Simulation summary

Within r²SCAN, orthorhombic CuPdLa₂ [Amm2] is found to have a bulk modulus of 58 GPa.

Within r2SCAN with HSE06 band edges, interstitial H (Hᵢ) in stillwellite-type lanthanum borogermanate [P3₁] (growth conditions most conducive to defect formation) (remark: further charges may be stable) is found to have a formation energy with Fermi level at valence band top (charge +1) of -1.75 eV and a formation energy with Fermi level at valence band top (charge -1) of 5.24 eV.

orthorhombic Ga₃V₂Nb [Cmmm] was studied in r²SCAN, where its electrons per atom (filled shells, Ga 4p) equals 2.3 and its band centre from the Fermi level (filled shells, Ga 4p) equals -4.01 eV.

Within r²SCAN, monoclinic Zn₂Pt₈Si [C2/m] is found to have a states at Fermi level with spin-orbit coupling of 0.56 per eV per atom and a cohesive energy with spin-orbit coupling of 4.79 eV/atom.

Within r²SCAN, rhombohedral Zn₃Mg₃Y₂ [R3m] is found to have a mean interband ε2 from 800 to 2500 nm of 23.

Within r2SCAN+rVV10, rhombohedral YGeTe₃ [R3̄] is found to have a volume of 33.6 Å³/atom.

ZrZn [Pnma] was studied in r²SCAN, where its formation energy equals -0.27 eV/atom.

tetragonal Ni₉Hf₂Ge [P4/mmm] was studied in r²SCAN, where its mean Bader charge (Hf) equals 1.60 e, its mean Bader charge (Ni) equals -0.38 e and its mean Bader charge (Ge) equals 0.18 e.